{"compound": "barium carbide Ba2C3", "space_group": "No. 119", "method": "the learned potential PET-MAD, at its own relaxed structure and not DFT's", "volume in a learned potential, at its own relaxed structure [Å³ per atom]": 21.96, "formation energy in a learned potential, at its own relaxed structures [eV per atom]": -0.086, "energy above rivals in a learned potential, at its own relaxed structures [meV per atom]": 84}